| Formula | Space group | Theory | Remark | Result |
|---|---|---|---|---|
| CrSeTe | P21/m | r²SCAN | - | magnon energy bandwidth 156 meV |
| Al8Mn4Nd | I4/mmm | r²SCAN | With all its spins parallel, the crystal lies 7.5 meV per spin above this order in r2SCAN, which is far less than in the model. So its spins don't follow the model, and none of these values can be relied on | magnon energy bandwidth 280 meV; spin-wave velocity along the fastest direction 89 km/s |
| NiO12Sb3Sr4 | Im-3m | r²SCAN | - | magnon energy bandwidth 60 meV |